Simulation summary

We ran r2SCAN on monoclinic calcium pyrovanadate (Ca2V2O7) [C2/m, no. 12] and found that its unit cell volume is 326.0 Å³ and its number of formula units Z is 2.
When W3Al5 [P4/mmm] is calculated with PET-OMAD-S (machine-learned potential), the unit cell volume (8 atoms) is 120.7 Å³.
We ran PBE0 on tetragonal ordered AgIn0.5Ga0.5Se2 [I-4, no. 82] and found that its unit cell volume (16 atoms) is 426.0 Å³ and its volume per atom is 26.62 Å³.
We ran vdW-DF-cx on trigonal Mo2TeS3 [P3m1, no. 156] and found that its unit cell volume is 114.8 Å³ and its number of formula units Z is 1.
When rock-salt niobium carbide is calculated with MEAM (force field), the unit cell volume is 94.82 Å³ and the number of formula units Z is 4.
When tetragonal Ge3Si [P-4m2, no. 115] is calculated with PBE, the unit cell volume is 91.28 Å³ and the number of formula units Z is 1.
When orthorhombic ytterbium(II) bromide (YbBr2) [Pnnm, no. 58] is calculated with HSE06, the unit cell volume (Z = 2) is 195.7 Å³.
When cubic HfPdNiAl [F-43m, no. 216] is calculated with MS-PBEl, the unit cell volume (16 atoms) is 240.8 Å³.